NpCdBiO6 [P-31c] by r²SCAN → Bi-site Vzz -0.67 ×10²¹ V/m², EFG asymmetry parameter η at the Bi site 0.00, modulus of the bismuth nuclear quadrupole coupling e²Qq/h 6.83 MHz, Bi NQR frequency ν_NQR (highest line) 1.14 MHz, Cd-site Vzz 5.17 ×10²¹ V/m², EFG asymmetry parameter η at the Cd site 0.00
BaCaRhIn2 [P4/mmm] by r²SCAN → Ba-site Vzz -0.56 ×10²¹ V/m², EFG asymmetry parameter η at the Ba site 0.00, modulus of the barium nuclear quadrupole coupling e²Qq/h 3.19 MHz, Ba NQR frequency ν_NQR (highest line) 1.59 MHz, Ca-site Vzz -5.66 ×10²¹ V/m², EFG asymmetry parameter η at the Ca site 0.00
Zn3CuMg [Cmcm] by r²SCAN → Mg-site Vzz 1.20 ×10²¹ V/m², EFG asymmetry parameter η at the Mg site 0.72, modulus of the magnesium nuclear quadrupole coupling e²Qq/h 5.75 MHz, Mg NQR frequency ν_NQR (highest line) 1.59 MHz, Cu-site Vzz -3.13 ×10²¹ V/m², EFG asymmetry parameter η at the Cu site 0.89
Ga2ZnPd2MgLi2 [P-4m2] by r²SCAN → Li-site Vzz -0.03 ×10²¹ V/m², Mg-site Vzz -0.17 ×10²¹ V/m², EFG asymmetry parameter η at the Mg site 0.00, modulus of the magnesium nuclear quadrupole coupling e²Qq/h 0.804 MHz, Mg NQR frequency ν_NQR (highest line) 0.241 MHz, Pd-site Vzz -0.64 ×10²¹ V/m²
Mn2FeIr [I-4m2] by r²SCAN → Fe-site Vzz -4.75 ×10²¹ V/m², EFG asymmetry parameter η at the Fe site 0.00
SrAg3In6 [P21/m] by r²SCAN → Sr-site Vzz 0.91 ×10²¹ V/m², EFG asymmetry parameter η at the Sr site 0.43, modulus of the strontium nuclear quadrupole coupling e²Qq/h 6.69 MHz, Sr NQR frequency ν_NQR (highest line) 1.10 MHz
BiRaBS4 [C2/m] by r2SCAN+rVV10 → Ra-site Vzz 6.20 ×10²¹ V/m², EFG asymmetry parameter η at the Ra site 0.03, Bi-site Vzz -50.8 ×10²¹ V/m², EFG asymmetry parameter η at the Bi site 0.49, modulus of the bismuth nuclear quadrupole coupling e²Qq/h 518 MHz, Bi NQR frequency ν_NQR (highest line) 84.6 MHz
SnZnCa2O5 [Cmc2_1] by r²SCAN → Zn-site Vzz 1.90 ×10²¹ V/m², EFG asymmetry parameter η at the Zn site 0.84, modulus of the zinc nuclear quadrupole coupling e²Qq/h 5.61 MHz, Zn NQR frequency ν_NQR (highest line) 1.52 MHz, Sn-site Vzz -8.97 ×10²¹ V/m², EFG asymmetry parameter η at the Sn site 0.90
Ni4YSb2 [P4_2/mnm] by r²SCAN → Sb-site Vzz 12.7 ×10²¹ V/m², EFG asymmetry parameter η at the Sb site 0.69, modulus of the antimony nuclear quadrupole coupling e²Qq/h 167 MHz, Sb NQR frequency ν_NQR (highest line) 46.6 MHz
Bi4Rh2Ba3 [C2/m] by r2SCAN+rVV10 → Rh-site Vzz 3.17 ×10²¹ V/m², EFG asymmetry parameter η at the Rh site 0.22
Ta2Sr4O9 [P6_3/m] by r²SCAN → Ta-site Vzz 21.3 ×10²¹ V/m², EFG asymmetry parameter η at the Ta site 0.00, modulus of the tantalum nuclear quadrupole coupling e²Qq/h 1634 MHz, Ta NQR frequency ν_NQR (highest line) 350 MHz
MnFe3V2P6O24 [P1] by r2SCAN+U → Mn-site Vzz -8.64 ×10²¹ V/m², EFG asymmetry parameter η at the Mn site 0.22, modulus of the manganese nuclear quadrupole coupling e²Qq/h 69.0 MHz, Mn NQR frequency ν_NQR (highest line) 20.5 MHz
InSrKBr6 [P-31c] by r2SCAN+rVV10 → K-site Vzz 0.078 ×10²¹ V/m², EFG asymmetry parameter η at the K site 0.00, modulus of the potassium nuclear quadrupole coupling e²Qq/h 0.114 MHz, K NQR frequency ν_NQR (highest line) 0.057 MHz, Sr-site Vzz 2.46 ×10²¹ V/m², EFG asymmetry parameter η at the Sr site 0.00
BaO3 [Aea2] by r²SCAN → Ba-site Vzz -11.8 ×10²¹ V/m², EFG asymmetry parameter η at the Ba site 0.28, modulus of the barium nuclear quadrupole coupling e²Qq/h 67.1 MHz, Ba NQR frequency ν_NQR (highest line) 34.0 MHz
Ga7NiSr2 [P-4m2] by r²SCAN → Sr-site Vzz -2.18 ×10²¹ V/m², EFG asymmetry parameter η at the Sr site 0.43, modulus of the strontium nuclear quadrupole coupling e²Qq/h 16.1 MHz, Sr NQR frequency ν_NQR (highest line) 2.64 MHz, Ni-site Vzz -0.87 ×10²¹ V/m², EFG asymmetry parameter η at the Ni site 0.00
TiMn3S6 [R3] by r²SCAN → Ti-site Vzz 0.81 ×10²¹ V/m², EFG asymmetry parameter η at the Ti site 0.00, modulus of the titanium nuclear quadrupole coupling e²Qq/h 4.82 MHz, Ti NQR frequency ν_NQR (highest line) 1.03 MHz
MgMn2P2O8F2 [P1] by r2SCAN+U → Mg-site Vzz -1.32 ×10²¹ V/m², EFG asymmetry parameter η at the Mg site 0.43, modulus of the magnesium nuclear quadrupole coupling e²Qq/h 6.34 MHz, Mg NQR frequency ν_NQR (highest line) 1.84 MHz
CaSr2PN [P4/mmm] by r²SCAN → Sr-site Vzz -21.3 ×10²¹ V/m², EFG asymmetry parameter η at the Sr site 0.06, modulus of the strontium nuclear quadrupole coupling e²Qq/h 157 MHz, Sr NQR frequency ν_NQR (highest line) 26.1 MHz, Ca-site Vzz -12.7 ×10²¹ V/m², EFG asymmetry parameter η at the Ca site 0.00
Mg4Mo2O9 [C2/c] by r2SCAN+U → Mo-site Vzz 10.4 ×10²¹ V/m², EFG asymmetry parameter η at the Mo site 0.31, modulus of the molybdenum nuclear quadrupole coupling e²Qq/h 5.55 MHz, Mo NQR frequency ν_NQR (highest line) 1.63 MHz
AgSrTeF [P4/nmm] by r²SCAN → Te-site Vzz 13.5 ×10²¹ V/m², EFG asymmetry parameter η at the Te site 0.00, F-site Vzz -0.72 ×10²¹ V/m², EFG asymmetry parameter η at the F site 0.00
Cs2U2SnTe6 [C2/m] by r2SCAN+rVV10 → Cs-site Vzz -7.84 ×10²¹ V/m², EFG asymmetry parameter η at the Cs site 0.25, modulus of the cesium nuclear quadrupole coupling e²Qq/h 0.650 MHz, Cs NQR frequency ν_NQR (highest line) 0.138 MHz, Sn-site Vzz -3.07 ×10²¹ V/m², EFG asymmetry parameter η at the Sn site 0.10
Bi2PtKCs [Pmma] by r2SCAN+rVV10 → Cs-site Vzz 3.41 ×10²¹ V/m², EFG asymmetry parameter η at the Cs site 0.77, modulus of the cesium nuclear quadrupole coupling e²Qq/h 0.283 MHz, Cs NQR frequency ν_NQR (highest line) 0.057 MHz, K-site Vzz 3.93 ×10²¹ V/m², EFG asymmetry parameter η at the K site 0.72
K2LiMnCl6 [P-3m1] by r2SCAN+U+rVV10 → K-site Vzz 0.68 ×10²¹ V/m², EFG asymmetry parameter η at the K site 0.00, modulus of the potassium nuclear quadrupole coupling e²Qq/h 0.990 MHz, K NQR frequency ν_NQR (highest line) 0.495 MHz, Li-site Vzz 0.05 ×10²¹ V/m², EFG asymmetry parameter η at the Li site 0.00
Cs2TeO2F4 [C2/m] by r²SCAN → Cs-site Vzz 2.56 ×10²¹ V/m², EFG asymmetry parameter η at the Cs site 0.46, modulus of the cesium nuclear quadrupole coupling e²Qq/h 0.212 MHz, Cs NQR frequency ν_NQR (highest line) 0.044 MHz, Te-site Vzz -51.5 ×10²¹ V/m², EFG asymmetry parameter η at the Te site 0.02
NbRh2Si [P4/mmm] by r²SCAN → Rh-site Vzz -4.04 ×10²¹ V/m², EFG asymmetry parameter η at the Rh site 0.00, Nb-site Vzz -0.35 ×10²¹ V/m², EFG asymmetry parameter η at the Nb site 0.00, modulus of the niobium nuclear quadrupole coupling e²Qq/h 2.71 MHz, Nb NQR frequency ν_NQR (highest line) 0.452 MHz
CrCu2Tl2Se4 [C2/m] by r²SCAN → Cr-site Vzz 1.36 ×10²¹ V/m², EFG asymmetry parameter η at the Cr site 0.44, modulus of the chromium nuclear quadrupole coupling e²Qq/h 4.92 MHz, Cr NQR frequency ν_NQR (highest line) 2.54 MHz
NaNi3O6 [C2/m] by r2SCAN+U → Na-site Vzz -1.30 ×10²¹ V/m², EFG asymmetry parameter η at the Na site 0.06, modulus of the sodium nuclear quadrupole coupling e²Qq/h 3.28 MHz, Na NQR frequency ν_NQR (highest line) 1.64 MHz
AgBi2TaO6 [P21/c] by r²SCAN → Ag-site Vzz 18.4 ×10²¹ V/m², EFG asymmetry parameter η at the Ag site 0.94, Bi-site Vzz -46.5 ×10²¹ V/m², EFG asymmetry parameter η at the Bi site 0.27, modulus of the bismuth nuclear quadrupole coupling e²Qq/h 474 MHz, Bi NQR frequency ν_NQR (highest line) 78.6 MHz
Cs3La2NpTe6 [C2/m] by r2SCAN+rVV10 → La-site Vzz 2.23 ×10²¹ V/m², EFG asymmetry parameter η at the La site 0.13, modulus of the lanthanum nuclear quadrupole coupling e²Qq/h 11.1 MHz, La NQR frequency ν_NQR (highest line) 2.38 MHz
CaTlPO4 [P2_1/m] by r2SCAN+rVV10 → Tl-site Vzz 8.95 ×10²¹ V/m², EFG asymmetry parameter η at the Tl site 0.01, Ca-site Vzz 2.17 ×10²¹ V/m², EFG asymmetry parameter η at the Ca site 0.76, modulus of the calcium nuclear quadrupole coupling e²Qq/h 2.14 MHz, Ca NQR frequency ν_NQR (highest line) 0.430 MHz
YbCaC2Br [P-1] by r²SCAN → Ca-site Vzz -3.17 ×10²¹ V/m², EFG asymmetry parameter η at the Ca site 0.60, modulus of the calcium nuclear quadrupole coupling e²Qq/h 3.13 MHz, Ca NQR frequency ν_NQR (highest line) 0.645 MHz, Br-site Vzz 3.32 ×10²¹ V/m², EFG asymmetry parameter η at the Br site 0.65
Sn3AlAu4Ba2 [P-4m2] by r²SCAN → Ba-site Vzz 2.40 ×10²¹ V/m², EFG asymmetry parameter η at the Ba site 0.72, modulus of the barium nuclear quadrupole coupling e²Qq/h 13.7 MHz, Ba NQR frequency ν_NQR (highest line) 7.40 MHz, Al-site Vzz -1.26 ×10²¹ V/m², EFG asymmetry parameter η at the Al site 0.00